DFT results

When rhombohedral CoNi₃O₆ [R3] is calculated with PBEsol, harmonic, the ratio of the lowest phonon gap's upper edge to its lower (1 if there is no gap) by PBEsol is 1.04, the zero-point energy by PBEsol is 73.8 meV per atom, the vibrational entropy at 298 K by PBEsol is 148 J/(mol K) and the harmonic heat capacity at 298 K by PBEsol is 183 J/(mol K).

When orthorhombic BeGeOs [Fdd2] (element: Ge) is calculated with PBEsol, harmonic, the ratio of the lowest phonon gap's upper edge to its lower (1 if there is no gap) by PBEsol is 1.06, the zero-point energy by PBEsol is 49.8 meV per atom, the vibrational entropy at 298 K by PBEsol is 72.6 J/(mol K), the mean frequency of Ge's vibrations by PBEsol is 218 cm⁻¹, the mean force constant of Ge by PBEsol is 230 N/m and the root-mean-square displacement of Ge along one axis at 0 K by PBEsol is 0.0349 Å.

When LiSmSiO4 [I-4] is calculated with PBEsol, harmonic, the ratio of the lowest phonon gap's upper edge to its lower (1 if there is no gap) by PBEsol is 1.08, the zero-point energy by PBEsol is 81.9 meV per atom and the vibrational entropy at 298 K by PBEsol is 115.5 J/(mol K).

When tetragonal Ge₂Hf₃ [P4/mbm] (element: Ge) is calculated with PBEsol, harmonic, the ratio of the lowest phonon gap's upper edge to its lower (1 if there is no gap) by PBEsol is 1.23, the zero-point energy by PBEsol is 28.1 meV per atom, the vibrational entropy at 298 K by PBEsol is 176.5 J/(mol K), the mean frequency of Ge's vibrations by PBEsol is 196 cm⁻¹, the mean force constant of Ge by PBEsol is 173 N/m and the root-mean-square displacement of Ge along one axis at 0 K by PBEsol is 0.0362 Å.

When tetragonal Al₃B₄Be₄ [I4/mmm] is calculated with PBEsol, harmonic, the ratio of the lowest phonon gap's upper edge to its lower (1 if there is no gap) by PBEsol is 1.23, the zero-point energy by PBEsol is 86.1 meV per atom and the vibrational entropy at 298 K by PBEsol is 129 J/(mol K).

When cubic AsMg₃Rh₄ [Im3̄m] (element: As) is calculated with PBEsol, harmonic, the ratio of the lowest phonon gap's upper edge to its lower (1 if there is no gap) by PBEsol is 1.48, the zero-point energy by PBEsol is 38.4 meV per atom, the vibrational entropy at 298 K by PBEsol is 233.6 J/(mol K), the mean frequency of As's vibrations by PBEsol is 146 cm⁻¹, the mean force constant of As by PBEsol is 98 N/m and the root-mean-square displacement of As along one axis at 0 K by PBEsol is 0.0404 Å.

When tetragonal BaIn₄ [I4/mmm] (element: Ba) is calculated with PBEsol, harmonic, the ratio of the lowest phonon gap's upper edge to its lower (1 if there is no gap) by PBEsol is 1.2, the zero-point energy by PBEsol is 16.4 meV per atom, the vibrational entropy at 298 K by PBEsol is 248.5 J/(mol K), the harmonic heat capacity at 298 K by PBEsol is 122.5 J/(mol K) and the mean frequency of Ba's vibrations by PBEsol is 64 cm⁻¹.

We ran PBEsol, harmonic on LaAcBr6 [P-6] and found that its ratio of the lowest phonon gap's upper edge to its lower (1 if there is no gap) by PBEsol is 1, its zero-point energy by PBEsol is 19.0 meV per atom and its vibrational entropy at 298 K by PBEsol is 356.8 J/(mol K).

When Rh2CdIn [Fm-3m] is calculated with PBEsol, harmonic, the ratio of the lowest phonon gap's upper edge to its lower (1 if there is no gap) by PBEsol is 1, the zero-point energy by PBEsol is 27.1 meV per atom and the vibrational entropy at 298 K by PBEsol is 142.8 J/(mol K).

We ran PBEsol, harmonic on monoclinic Ag₂CsF₇ [C2/c] and found that its ratio of the lowest phonon gap's upper edge to its lower (1 if there is no gap) by PBEsol is 1.09, its zero-point energy by PBEsol is 42.9 meV per atom and its vibrational entropy at 298 K by PBEsol is 340 J/(mol K).

We ran PBEsol, harmonic on SrSb2O6 [P63/mcm] and found that its ratio of the lowest phonon gap's upper edge to its lower (1 if there is no gap) by PBEsol is 1.27, its zero-point energy by PBEsol is 67.5 meV per atom, its vibrational entropy at 298 K by PBEsol is 179.1 J/(mol K) and its harmonic heat capacity at 298 K by PBEsol is 169.2 J/(mol K).

We ran PBEsol, harmonic on cubic NbRuSb [F4̄3m] (element: Sb) and found that its ratio of the lowest phonon gap's upper edge to its lower (1 if there is no gap) by PBEsol is 1, its zero-point energy by PBEsol is 33.9 meV per atom, its vibrational entropy at 298 K by PBEsol is 91.8 J/(mol K), its mean frequency of Sb's vibrations by PBEsol is 160 cm⁻¹, its mean force constant of Sb by PBEsol is 207 N/m and its root-mean-square displacement of Sb along one axis at 0 K by PBEsol is 0.0317 Å.

When LiPd2Sb [Fm-3m] (element: Sb) is calculated with PBEsol, harmonic, the ratio of the lowest phonon gap's upper edge to its lower (1 if there is no gap) by PBEsol is 1.31, the zero-point energy by PBEsol is 30.7 meV per atom, the vibrational entropy at 298 K by PBEsol is 149.6 J/(mol K), the mean frequency of Sb's vibrations by PBEsol is 133 cm⁻¹, the mean force constant of Sb by PBEsol is 145 N/m and the root-mean-square displacement of Sb along one axis at 0 K by PBEsol is 0.0378 Å.

We ran PBEsol, harmonic on cubic BaO₄Y₂ [Fd3̄m] and found that its ratio of the lowest phonon gap's upper edge to its lower (1 if there is no gap) by PBEsol is 1.06, its zero-point energy by PBEsol is 51.5 meV per atom and its vibrational entropy at 298 K by PBEsol is 167.3 J/(mol K).

We ran PBEsol, harmonic on RhZn [Pm-3m] (element: Zn) and found that its ratio of the lowest phonon gap's upper edge to its lower (1 if there is no gap) by PBEsol is 1, its zero-point energy by PBEsol is 31.8 meV per atom, its vibrational entropy at 298 K by PBEsol is 64.8 J/(mol K), its harmonic heat capacity at 298 K by PBEsol is 46.8 J/(mol K), its mean frequency of Zn's vibrations by PBEsol is 190 cm⁻¹ and its root-mean-square displacement of Zn along one axis at 298 K by PBEsol is 0.076 Å.

When orthorhombic BeF₄Mg [Cmcm] is calculated with PBEsol, harmonic, the ratio of the lowest phonon gap's upper edge to its lower (1 if there is no gap) by PBEsol is 1.03, the zero-point energy by PBEsol is 71.0 meV per atom, the vibrational entropy at 298 K by PBEsol is 109.8 J/(mol K) and the harmonic heat capacity at 298 K by PBEsol is 111.6 J/(mol K).

When MgS2O7 [C2] is calculated with PBEsol, harmonic, the ratio of the lowest phonon gap's upper edge to its lower (1 if there is no gap) by PBEsol is 1.08, the zero-point energy by PBEsol is 96.8 meV per atom and the vibrational entropy at 298 K by PBEsol is 171 J/(mol K).

When tetragonal InNaSnTe₄ [I4̄] (element: In) is calculated with PBEsol, harmonic, the ratio of the lowest phonon gap's upper edge to its lower (1 if there is no gap) by PBEsol is 1.18, the zero-point energy by PBEsol is 19.1 meV per atom, the vibrational entropy at 298 K by PBEsol is 340.2 J/(mol K), the harmonic heat capacity at 298 K by PBEsol is 170.1 J/(mol K), the mean frequency of In's vibrations by PBEsol is 107 cm⁻¹ and the root-mean-square displacement of In along one axis at 298 K by PBEsol is 0.195 Å.

When cubic Cs₂F₆HgZn [Fm3̄m] is calculated with PBEsol, harmonic, the ratio of the lowest phonon gap's upper edge to its lower (1 if there is no gap) by PBEsol is 1.06, the zero-point energy by PBEsol is 30.6 meV per atom and the vibrational entropy at 298 K by PBEsol is 359 J/(mol K).

We ran PBEsol, harmonic on monoclinic C₂LiN₄Sc [P2/m] and found that its ratio of the lowest phonon gap's upper edge to its lower (1 if there is no gap) by PBEsol is 1.13, its zero-point energy by PBEsol is 103.8 meV per atom, its vibrational entropy at 298 K by PBEsol is 132.8 J/(mol K) and its harmonic heat capacity at 298 K by PBEsol is 133.6 J/(mol K).

We ran PBEsol, harmonic on Cs4UO5 [I4/m] and found that its ratio of the lowest phonon gap's upper edge to its lower (1 if there is no gap) by PBEsol is 1.08, its zero-point energy by PBEsol is 36.8 meV per atom and its vibrational entropy at 298 K by PBEsol is 370 J/(mol K).

When KAgTe [P63/mmc] (element: Ag) is calculated with PBEsol, harmonic, the ratio of the lowest phonon gap's upper edge to its lower (1 if there is no gap) by PBEsol is 1, the zero-point energy by PBEsol is 17.3 meV per atom, the vibrational entropy at 298 K by PBEsol is 144.0 J/(mol K), the harmonic heat capacity at 298 K by PBEsol is 73.5 J/(mol K), the mean frequency of Ag's vibrations by PBEsol is 86 cm⁻¹ and the root-mean-square displacement of Ag along one axis at 298 K by PBEsol is 0.144 Å.

When LiGaH4 [I41/a] is calculated with PBEsol, harmonic, the ratio of the lowest phonon gap's upper edge to its lower (1 if there is no gap) by PBEsol is 1.12, the zero-point energy by PBEsol is 134.2 meV per atom and the vibrational entropy at 298 K by PBEsol is 88.8 J/(mol K).

When ErMg3 [Fm-3m] is calculated with PBEsol, harmonic, the ratio of the lowest phonon gap's upper edge to its lower (1 if there is no gap) by PBEsol is 1.65, the zero-point energy by PBEsol is 30.6 meV per atom and the vibrational entropy at 298 K by PBEsol is 138.8 J/(mol K).

When N3Na (R-3m) is measured, the standard entropy is 96.9 J/(mol K) (298.15 K). When tetragonal N₃Na [I4/mcm] (element: Na) is calculated with PBEsol, harmonic, the ratio of the lowest phonon gap's upper edge to its lower (1 if there is no gap) by PBEsol is 2.26, the zero-point energy by PBEsol is 93.5 meV per atom, the vibrational entropy at 298 K by PBEsol is 95.6 J/(mol K), the mean frequency of Na's vibrations by PBEsol is 139 cm⁻¹, the mean force constant of Na by PBEsol is 29 N/m and the root-mean-square displacement of Na along one axis at 0 K by PBEsol is 0.0763 Å.

When rhombohedral KLaO₂ [R3̄m] is calculated with PBEsol, harmonic, the ratio of the lowest phonon gap's upper edge to its lower (1 if there is no gap) by PBEsol is 1, the zero-point energy by PBEsol is 39.6 meV per atom and the vibrational entropy at 298 K by PBEsol is 116.8 J/(mol K).

When rhombohedral FLaO is calculated with PBEsol, harmonic, the ratio of the lowest phonon gap's upper edge to its lower (1 if there is no gap) by PBEsol is 1, the zero-point energy by PBEsol is 46.9 meV per atom and the vibrational entropy at 298 K by PBEsol is 74.7 J/(mol K).

We ran PBEsol, harmonic on AlB2-type ScB2 [P6/mmm] and found that its ratio of the lowest phonon gap's upper edge to its lower (1 if there is no gap) by PBEsol is 1, its zero-point energy by PBEsol is 91.5 meV per atom, its vibrational entropy at 298 K by PBEsol is 33.0 J/(mol K) and its harmonic heat capacity at 298 K by PBEsol is 47.7 J/(mol K).

We ran PBEsol, harmonic on orthorhombic Cs₂Pt₃Se₄ [Fmmm] (element: Cs) and found that its ratio of the lowest phonon gap's upper edge to its lower (1 if there is no gap) by PBEsol is 1.27, its zero-point energy by PBEsol is 22.4 meV per atom, its vibrational entropy at 298 K by PBEsol is 404.1 J/(mol K), its mean frequency of Cs's vibrations by PBEsol is 49 cm⁻¹ and its mean force constant of Cs by PBEsol is 20 N/m.

We ran PBEsol, harmonic on Sc2PbTe [P-6m2] and found that its ratio of the lowest phonon gap's upper edge to its lower (1 if there is no gap) by PBEsol is 1.3, its zero-point energy by PBEsol is 25.2 meV per atom and its vibrational entropy at 298 K by PBEsol is 156.8 J/(mol K).

When hexagonal RuSn₂Zr₆ [P6̄2m] is calculated with PBEsol, harmonic, the ratio of the lowest phonon gap's upper edge to its lower (1 if there is no gap) by PBEsol is 1, the zero-point energy by PBEsol is 25.8 meV per atom and the vibrational entropy at 298 K by PBEsol is 332.1 J/(mol K).

When tetragonal Ag₂HgS₄Sn [I4̄] is calculated with PBEsol, harmonic, the ratio of the lowest phonon gap's upper edge to its lower (1 if there is no gap) by PBEsol is 1.11, the zero-point energy by PBEsol is 30.2 meV per atom and the vibrational entropy at 298 K by PBEsol is 319.2 J/(mol K).